compound & space group & system & theory & result \\
\hline
Cs$_2$LiAlCl$_6$ & No. 225 & at 1 GPa & r2SCAN & lowest optical phonon at the zone centre (negative if imaginary) 65.17 cm⁻¹; mean electronic relative permittivity 2.930; long-wavelength refractive index (mean over directions) 1.712; birefringence (extraordinary less ordinary index) 0.000 \\
Nb3Ru2Cu & P4/mmm & - & PET-MAD-S 1.6 (machine-learned potential) & lowest optical phonon at the zone centre (negative if imaginary) 87.08 cm⁻¹ \\
ordered BeCdS$_{0.5}$Te$_{1.5}$ & No. 25 & at the lattice parameters of Be$_2$Hg$_2$STe$_3$ & HISS & lowest optical phonon at the zone centre (negative if imaginary) 32.95 cm⁻¹ \\
In$_4$N$_3$As & No. 156 & - & r2SCAN & lowest optical phonon at the zone centre (negative if imaginary) 36.22 cm⁻¹ \\
Al$_4$BAs$_5$ & No. 160 & - & PBEsol & lowest optical phonon at the zone centre (negative if imaginary) 49.32 cm⁻¹ \\
Ag$_6$InSn & No. 225 & - & PBEsol & lowest optical phonon at the zone centre (negative if imaginary) 67.18 cm⁻¹; electron-phonon coupling constant λ 0.335; electrons' mean free path at 300 K 14.63 nm \\
Zr$_2$PdN & No. 166 & - & PET-OMat-S (machine-learned potential) & lowest optical phonon at the zone centre (negative if imaginary) 70.49 cm⁻¹ \\
BaZn$_2$MgSi$_2$O$_8$ & No. 147 & - & BLYP & lowest optical phonon at the zone centre (negative if imaginary) 97.12 cm⁻¹ \\
HfSi5C6 & R3 & - & r2SCAN & lowest optical phonon at the zone centre (negative if imaginary) 129.2 cm⁻¹; mean electronic relative permittivity 7.869; long-wavelength refractive index (mean over directions) 2.805; birefringence (extraordinary less ordinary index) 0.083 \\
Zr$_3$Te$_2$Se & No. 155 & - & r2SCAN & lowest optical phonon at the zone centre (negative if imaginary) 113.4 cm⁻¹ \\
monoclinic silver(I) carbonate & - & strained +0.75% in shear between [001] and [010] & PET-OMat-S+D3(BJ) (machine-learned potential) & lowest optical phonon at the zone centre (negative if imaginary) 16.93 cm⁻¹ \\
ordered In$_{0.25}$Ga$_{0.5}$Al$_{0.25}$As & No. 12 & - & PBEsol & lowest optical phonon at the zone centre (negative if imaginary) 57.17 cm⁻¹ \\